Simulation summary

| crystal | symmetry | system | theory | remark | minimum optical phonon frequency ω$_{min}$ at the Γ point (imaginary modes negative) [1/cm] |
|---|---|---|---|---|---|
| Y$_{2}$AuO$_{2}$ | I4/mmm, No. 139 | - | DFT (LDA) | - | 62.81 |
| V$_{2}$TaSn | Cmcm, No. 63 | -2.25% biaxial strain in the (001) plane | PET-OMat-S (machine-learned potential) | - | 85.66 |
| Sr$_{2}$CrO$_{2}$Cl$_{2}$ | I4/mmm, No. 139 | - | DFT-PBEsol | not the ground state | 92.10 |
| MgAg2SnSe4 | I-42m | +0.5% biaxial strain in the (100) plane | DFT-PBEsol | - | 30.35 |